{"compound": "manganese copper germanide (Mn2CuGe)", "space_group": "P4/mmm, No. 123", "method": "r2SCAN", "magnetic moment [μB per formula unit]": 0.00}
{"compound": "CoPt7 intermetallic", "space_group": "Fm-3m, No. 225", "method": "HISS", "remark": "doubtful", "total spin moment [μB per formula unit]": 5.39}
{"compound": "scandium osmium silicide (Sc2OsSi)", "space_group": "Fm-3m, No. 225", "method": "r2SCAN+rVV10", "M_tot [μB per formula unit]": 0.00}
{"compound": "Co4NiCu5 intermetallic", "space_group": "P3m1, No. 156", "method": "r2SCAN", "remark": "another spin order may be lower", "total spin moment [μB per formula unit]": 8.00}
{"compound": "Mn5ZnGa2 intermetallic", "space_group": "I4/mmm, No. 139", "method": "HSE12", "remark": "other calculations of this phase find no net moment", "magnetic moment per formula unit [μB]": 18.42}
{"compound": "InAl2As3", "space_group": "Cc", "method": "r2SCAN+rVV10", "net magnetic moment [μB/formula unit]": 0.00}
{"compound": "Ca2Ga4Si5O18", "space_group": "Cccm, No. 66", "method": "r2SCAN", "total spin moment [μB per formula unit]": 0.00}
{"compound": "K2BC3N3", "space_group": "P-62m", "method": "r2SCAN", "net magnetic moment [μB per formula unit]": 0.00}